Within DFT-r2SCAN, a dilute Te solute in η-Ta2N3 (Pnma) (remark: it replaces Ta; Another defect let the crystal relax to a form that is 3 meV per atom lower, so the crystal may be unstable, though in a metal so small a gain may come from the sampling of k-points) is found to have a solution energy referenced to the solute chemical potential at saturation of 5.84 eV and a volume change of 7.5 Å³ per solute atom.

Within DFT-r2SCAN, a dilute Pt solute in ζ-Fe2N-type tungsten hemicarbide (remark: it replaces W) is found to have a solution energy referenced to the solute chemical potential at saturation of 2.10 eV and a volume change of 1.7 Å³ per solute atom.